{"formula": "C", "case": "S migration by the interstitial mechanism, diamond-cubic, charge 0", "xc": "RPA+ on r²SCAN's orbitals", "remark": "r2SCAN's own value at that k-point differs by 0.52 eV from that with the cell's usual sampling, so the defect's levels disperse or its state differs", "Em (3D) [eV]": 3.65}